Calculated properties

r2SCAN+rVV10 run on PbYb2Se4 (space group Pnma, orthorhombic) finished: average Bader volume of Pb = 25.0 Å^3, average Bader volume of Yb = 15.4 Å^3, average Bader volume of Se = 32.9 Å^3
r2SCAN meta-GGA run on Ho3Pt4 (space group R-3, rhombohedral) finished: average Bader volume of Ho = 14.6 Å^3, average Bader volume of Pt = 24.0 Å^3
r2SCAN meta-GGA run on Ca2PtN2 (space group I4/mmm, tetragonal) finished: average Bader volume of Ca = 12.3 Å^3, average Bader volume of Pt = 24.3 Å^3, average Bader volume of N = 15.7 Å^3
r2SCAN meta-GGA run on Mg24Zr5 (space group I-43m) finished: average Bader volume of Mg = 16.1 Å^3, average Bader volume of Zr = 47.3 Å^3
r2SCAN meta-GGA run on Mg16Al12P (space group R3m, rhombohedral) finished: average Bader volume of Mg = 8.2 Å^3, average Bader volume of Al = 33.8 Å^3, average Bader volume of P = 29.1 Å^3
r2SCAN meta-GGA run on FeCu3Al4 (space group P4/mmm, tetragonal) finished: average Bader volume of Fe = 19.3 Å^3, average Bader volume of Cu = 17.5 Å^3, average Bader volume of Al = 7.2 Å^3
r2SCAN meta-GGA run on TiMnRhSi (space group F-43m) finished: average Bader volume of Ti = 8.7 Å^3, average Bader volume of Mn = 11.9 Å^3, average Bader volume of Rh = 17.0 Å^3, average Bader volume of Si = 12.7 Å^3
r2SCAN meta-GGA run on ScPd3 (space group P63/mmc, hexagonal) finished: average Bader volume of Sc = 9.9 Å^3, average Bader volume of Pd = 17.8 Å^3